DFT results

Within DFT-r2SCAN, ZrNiGe (Pnma) is found to have a bulk modulus of 163 GPa.